We ran HSEsol on Sr₂PtB₁₀ (space group Pbam, #55) and found that its net magnetic moment per formula unit is 0.00 μB.